{"formula": "Co2Au10InSn3", "sg": "Cm", "xc": "DFT-HSE06", "remark": "doubtful: it includes the strain energy of another functional's geometry", "enthalpy of mixing ΔH_mix from the Pm end members CoAu₅In₂ and CoAu₅Sn₂ [meV/atom]": -29.24}